Simulation summary

AgPbFeF6 [P42nm] by r2SCAN+U -> E(VB) − E(VB−1) in the spin channel of the valence-band maximum 0.00 eV
angelellite (Fe4O3(AsO4)2) [P-1] by r2SCAN+U -> E(VB) − E(VB−1) in the spin channel of the valence-band maximum 0.00 eV
C18H20CuN6O14 [P-1] by r2SCAN+rVV10 -> E(VB) − E(VB−1) in the spin channel of the valence-band maximum 0.37 eV, magnitude of the VBM offset between spin channels 0.25 eV
MnSnF4 [I41md] by r2SCAN+U -> E(VB) − E(VB−1) in the spin channel of the valence-band maximum 0.30 eV
C4H16Cl4CuN6 [C2/c] by r2SCAN+rVV10 -> E(VB) − E(VB−1) in the spin channel of the valence-band maximum 0.24 eV
Cs3Fe2S4 [Pnma] by r2SCAN+rVV10 -> E(VB) − E(VB−1) in the spin channel of the valence-band maximum 0.00 eV
Cs2ZnCrS4 [Fddd] by r2SCAN+rVV10 -> E(VB) − E(VB−1) in the spin channel of the valence-band maximum 0.00 eV
CoGeO3 [C2/c] by r2SCAN+U -> E(VB) − E(VB−1) in the spin channel of the valence-band maximum 0.12 eV
NaV4O10 [P-1] by r2SCAN+U -> E(VB) − E(VB−1) in the spin channel of the valence-band maximum 0.00 eV
GdMnSbO6 [P312] by r2SCAN+U -> E(VB) − E(VB−1) in the spin channel of the valence-band maximum 0.07 eV
Ag2CuPdCl6 [P1] by r2SCAN+rVV10 -> E(VB) − E(VB−1) in the spin channel of the valence-band maximum 0.01 eV
Tutton salt K2Co(SeO4)2·6H2O by r2SCAN+U -> E(VB) − E(VB−1) in the spin channel of the valence-band maximum 0.00 eV, magnitude of the VBM offset between spin channels 0.28 eV
Cs3HgMn2Cl9 [R-3m] by r2SCAN+U+rVV10 -> E(VB) − E(VB−1) in the spin channel of the valence-band maximum 0.00 eV
AgMgF6 [P-1] by r²SCAN -> E(VB) − E(VB−1) in the spin channel of the valence-band maximum 0.40 eV
RbFeZrSe3 [P21/m] by r2SCAN+rVV10 -> E(VB) − E(VB−1) in the spin channel of the valence-band maximum 0.00 eV
Rb3PuBr7 [Cm] by r2SCAN+rVV10 -> E(VB) − E(VB−1) in the spin channel of the valence-band maximum 0.04 eV
NpSnCl5 [P21/m] by r2SCAN+rVV10 -> E(VB) − E(VB−1) in the spin channel of the valence-band maximum 0.10 eV
K3CeHo2S6 [C2/m] by r2SCAN+rVV10 -> E(VB) − E(VB−1) in the spin channel of the valence-band maximum 2.00 eV, magnitude of the VBM offset between spin channels 1.97 eV
LiMnAlO4 [Imma] by r2SCAN+U -> E(VB) − E(VB−1) in the spin channel of the valence-band maximum 0.01 eV
TlAg2PdF8 [Cmmm] by r²SCAN -> E(VB) − E(VB−1) in the spin channel of the valence-band maximum 0.00 eV
Mn3Sc3Se8 [R-3m] by r²SCAN -> E(VB) − E(VB−1) in the spin channel of the valence-band maximum 0.00 eV
RbCeIn2Br6 [R3] by r2SCAN+U -> E(VB) − E(VB−1) in the spin channel of the valence-band maximum 0.13 eV, magnitude of the VBM offset between spin channels 0.13 eV
T′-Pr2CuO4 [I4/mmm] by r²SCAN -> E(VB) − E(VB−1) in the spin channel of the valence-band maximum 0.25 eV
LiTlMnCl6 [P312] by r2SCAN+U+rVV10 -> E(VB) − E(VB−1) in the spin channel of the valence-band maximum 0.00 eV
PdTiF6 [R-3] by r²SCAN -> E(VB) − E(VB−1) in the spin channel of the valence-band maximum 0.02 eV
K2PuNb3O12 [R-3m] by r²SCAN -> E(VB) − E(VB−1) in the spin channel of the valence-band maximum 0.00 eV
Mo2(PO4)(P2O7) [C2] by r2SCAN+U -> E(VB) − E(VB−1) in the spin channel of the valence-band maximum 0.10 eV
NbCoCuGa [F-43m] by r²SCAN -> E(VB) − E(VB−1) in the spin channel of the valence-band maximum 0.49 eV
Cs2TaAt6 [I4/mmm] by r2SCAN+rVV10 -> E(VB) − E(VB−1) in the spin channel of the valence-band maximum 0.95 eV
KLi2CeBr6 [R3] by r2SCAN+U -> E(VB) − E(VB−1) in the spin channel of the valence-band maximum 1.23 eV, magnitude of the VBM offset between spin channels 1.23 eV
GaTiV2O6 [R3] by r2SCAN+U -> E(VB) − E(VB−1) in the spin channel of the valence-band maximum 0.07 eV
AgSb2O6 [C2/m] by r²SCAN -> E(VB) − E(VB−1) in the spin channel of the valence-band maximum 0.21 eV